## yttrium calcium oxyborate (space group Cm), positive charge carriers (holes)
HSE06+SOC results
highest power factor over relaxation time (300 K): 8.6 ×10¹⁰ W/(m K² s)
highest power factor over relaxation time (600 K): 10 ×10¹⁰ W/(m K² s)
highest power factor over relaxation time (900 K): 9.8 ×10¹⁰ W/(m K² s)

## Hf<sub>3</sub>Mo<sub>2</sub>Pd (space group Cmmm)
DFT-r2SCAN results
volume: 18.0 Å³ per atom

## Ag7S2F2 (space group C2/m)
DFT-r2SCAN results
unscreened plasma energy of free electrons: 2.26 eV
least unscreened plasma energy over polarisations: 1.06 eV
interband onset: 0.88 eV
sunlight absorbed by an opaque piece: 71 %
daylight through a 10 nm film: 57 %
width of hyperbolic range: 0.65 eV

## ordered SrGe<sub>0.5</sub>Si<sub>0.5</sub> (space group Amm2)
r2SCAN+rVV10 results
mean energy of a set of vacancies: 1.38 eV

## TiSb3S8 (space group R-3m)
r2SCAN+rVV10 results
mean Bader basin volume (Ti): 9.1 Å³
mean Bader basin volume (Sb): 16.7 Å³
mean Bader basin volume (S): 26.9 Å³

## Ba<sub>4</sub>BiI<sub>5</sub> (100) surface (space group Immm), 10.3 Å thick film
DFT-PBEsol results
surface electron affinity: 2.36 eV

## Lu<sub>2</sub>O<sub>2</sub>(O<sub>2</sub>) (space group P2<sub>1</sub>/c)
DFT-r2SCAN results
density: 9.44 g/cm³
energy above competing phases: 41 meV/atom
cohesive energy: 6.52 eV/atom

## BaLu<sub>2</sub>Te<sub>4</sub> (space group Pnma)
DFT-r2SCAN results
bulk modulus: 44 GPa